First-principles data

Crystal & Symmetry & Theory & Pugh's ductility index (B/G) & Longitudinal sound velocity [km/s] & Speed of sound (transverse waves) [km/s] & Debye sound velocity v$_D$ [km/s] & Debye temp. [K] & Minimum lattice contribution to the thermal conductivity [W/(m K)] \\
\hline
monoclinic C$_4$H$_{12}$CoO$_9$ & No. 9 & r²SCAN+U+rVV10 & 1.85 & 4.63 & 2.59 & 2.88 & 423 & 1.3 \\